Computed values

BaSi6ON8 in #44, 300 K; r2SCAN; frequency below which heat is carried in 100 nm grains (50%) 227 cm-1; frequency below which heat is carried in 100 nm grains (90%) 459 cm-1
CuCd2GaS4 in Cm, at 300 K; r2SCAN; frequency below which heat is carried in 100 nm grains (50%) 41 cm-1; frequency below which heat is carried in 100 nm grains (90%) 102 cm-1
Y2AgZnAs2O2 in P-4m2, at 300 K; r2SCAN; frequency below which heat is carried in 100 nm grains (50%) 150 cm-1; frequency below which heat is carried in 100 nm grains (90%) 463 cm-1
Zn2FeRh3O8 in #166, 300 K; r2SCAN+U; frequency below which heat is carried in 100 nm grains (50%) 100 cm-1; frequency below which heat is carried in 100 nm grains (90%) 225 cm-1
Ag2FeGaO4 in P-3m1, at 300 K; r2SCAN+U; frequency below which heat is carried in 100 nm grains (50%) 116 cm-1; frequency below which heat is carried in 100 nm grains (90%) 265 cm-1
Gd2Ge2O7 in Fd-3m, at 300 K; r2SCAN; frequency below which heat is carried in 100 nm grains (50%) 92 cm-1; frequency below which heat is carried in 100 nm grains (90%) 265 cm-1
CuIn5S8 in C2, at 300 K; r2SCAN; frequency below which heat is carried in 100 nm grains (50%) 40 cm-1; frequency below which heat is carried in 100 nm grains (90%) 72 cm-1
gallium antimonate (GaSbO4) in #14, 300 K; r2SCAN; frequency below which heat is carried in 100 nm grains (50%) 128 cm-1; frequency below which heat is carried in 100 nm grains (90%) 292 cm-1
MgPt3O6 in #65, 300 K; r2SCAN; frequency below which heat is carried in 100 nm grains (50%) 109 cm-1; frequency below which heat is carried in 100 nm grains (90%) 248 cm-1
Ba2MgSe3 in #62, 600 K; r2SCAN+rVV10; frequency below which heat is carried in 100 nm grains (50%) 44 cm-1; frequency below which heat is carried in 100 nm grains (90%) 102 cm-1
olivine-type calcium thiosilicate, 600 K; r2SCAN; frequency below which heat is carried in 100 nm grains (50%) 61 cm-1; frequency below which heat is carried in 100 nm grains (90%) 166 cm-1
K2AgBi in #63, 300 K; r2SCAN+rVV10; frequency below which heat is carried in 100 nm grains (50%) 26 cm-1; frequency below which heat is carried in 100 nm grains (90%) 95 cm-1